1. Zr5GaSn3 (space group P63/mcm, No. 193): PBEsol, quasi-harmonic to first order, at constant pressure, with the electrons' part, if any C_p at 300 K (PBEsol) 220.5 J/(mol K)
2. NbP4 (space group C2/c, No. 15): PBEsol, quasi-harmonic to first order, at constant pressure, with the electrons' part, if any C_p at 300 K (PBEsol) 107.0 J/(mol K)
3. VAl3B4 (space group R-3m): PBEsol, quasi-harmonic to first order, at constant pressure C_p at 300 K (PBEsol) 146.4 J/(mol K)
4. Y4PtGa12 (space group Im-3m): PBEsol, quasi-harmonic to first order, at constant pressure, with the electrons' part, if any C_p at 300 K (PBEsol) 420 J/(mol K)
5. CaLaAlO4 (space group I4mm, No. 107): PBEsol, quasi-harmonic to first order, at constant pressure C_p at 300 K (PBEsol) 141.4 J/(mol K)
6. NaHgBi (space group P63mc): PBEsol, quasi-harmonic to first order, at constant pressure, with the electrons' part, if any C_p at 300 K (PBEsol) 76.5 J/(mol K)
7. LuThRh8B8 (space group P-4m2): PBEsol, quasi-harmonic to first order, at constant pressure, with the electrons' part, if any C_p at 300 K (PBEsol) 380 J/(mol K)
8. D022 HfAl3 (space group I4/mmm): PBEsol, quasi-harmonic to first order, at constant pressure C_p at 300 K (PBEsol) 92.4 J/(mol K)
9. TmHg3 (space group P63/mmc): PBEsol, quasi-harmonic to first order, at constant pressure, with the electrons' part, if any C_p at 300 K (PBEsol) 105.2 J/(mol K)
10. HfOsP (space group P-62m, No. 189): PBEsol, quasi-harmonic to first order, at constant pressure C_p at 300 K (PBEsol) 70.8 J/(mol K)
11. Cr4AlB4 (space group Immm, No. 71): PBEsol, quasi-harmonic to first order, at constant pressure, with the electrons' part, if any C_p at 300 K (PBEsol) 156.6 J/(mol K)
12. B2 LuPd: PBEsol, quasi-harmonic to first order, at constant pressure, with the electrons' part, if any C_p at 300 K (PBEsol) 51.0 J/(mol K)